According to hybrid DFT (HSE06), P on O's site in amorphous Si2N2O (remark: this method missed its lab check in oxides; a learned potential made the glass) has a standard deviation of the vertical +1 → 0 trap level above the valence band edge, taken over sites of 0.39 eV, a standard deviation of the vertical 0 → -1 trap level above the valence band edge, taken over sites of 0.60 eV and a standard deviation of the vertical -1 → 0 trap level above the valence band edge, taken over sites of 0.80 eV.
According to hybrid DFT (HSE06), a C<sub>i</sub> center in Zn<sub>20</sub>Sn<sub>20</sub>O<sub>60</sub> glass (remark: this method missed its lab check; a learned potential made the glass; only 3 of 6 sites gave a value; often inside a band) has a standard deviation of the vertical +2 → +3 trap level above the valence band edge, taken over sites of 0.23 eV.
At the hybrid DFT (HSE06) level, cobalt on the gallium site (CoGa) in glassy In–Ga–Zn–O (14.3 at.% In, 14.3 at.% Ga, 14.3 at.% Zn and 57.1 at.% O) (remark: this method missed its lab check; a learned potential made the glass; only 3 of 6 sites gave a value; often inside a band) shows a standard deviation of the vertical 0 → -1 trap level above the valence band edge, taken over sites of 0.27 eV.
According to hybrid DFT (HSE06), a B<sub>i</sub> center in Al<sub>40</sub>O<sub>60</sub> glass (remark: this method missed its lab check; a learned potential made the glass; only 2 of 6 sites gave a value) has a standard deviation of the vertical +2 → +1 trap level above the valence band edge, taken over sites of 0.19 eV.
At the hybrid DFT (HSE06) level, Ta on Hf's site in amorphous HfSiO4 (remark: this method missed its lab check; a learned potential made the glass; only 3 of 6 sites gave a value; often inside a band) shows a standard deviation of the vertical 0 → -1 trap level above the valence band edge, taken over sites of 0.08 eV.
At the hybrid DFT (HSE06) level, a Se<sub>O</sub> center in La<sub>40</sub>O<sub>60</sub> glass (remark: this method missed its lab check; a learned potential made the glass; often inside a band) shows a standard deviation of the vertical +1 → +2 trap level above the valence band edge, taken over sites of 0.10 eV.
According to hybrid DFT (HSE06), V on La's site in amorphous La2Si2O7 (remark: this method missed its lab check; a learned potential made the glass) has a standard deviation of the vertical +2 → +1 trap level above the valence band edge, taken over sites of 0.83 eV, a standard deviation of the vertical +1 → +2 trap level above the valence band edge, taken over sites of 0.38 eV, a standard deviation of the vertical +1 → 0 trap level above the valence band edge, taken over sites of 0.70 eV, a standard deviation of the vertical 0 → +1 trap level above the valence band edge, taken over sites of 0.37 eV and a standard deviation of the vertical -1 → 0 trap level above the valence band edge, taken over sites of 0.32 eV.
According to hybrid DFT (HSE06), a C<sub>i</sub> center in Ta<sub>28.57</sub>O<sub>71.43</sub> glass (remark: this method missed its lab check; a learned potential made the glass) has a standard deviation of the vertical -3 → -2 trap level above the valence band edge, taken over sites of 1.16 eV, a standard deviation of the vertical -3 → -4 trap level above the valence band edge, taken over sites of 0.32 eV and a standard deviation of the vertical -4 → -3 trap level above the valence band edge, taken over sites of 0.42 eV.
According to hybrid DFT (HSE06), a F<sub>i</sub> center in La<sub>18.18</sub>Hf<sub>18.18</sub>O<sub>63.64</sub> glass (remark: this method missed its lab check; a learned potential made the glass) has a standard deviation of the vertical 0 → -1 trap level above the valence band edge, taken over sites of 0.15 eV.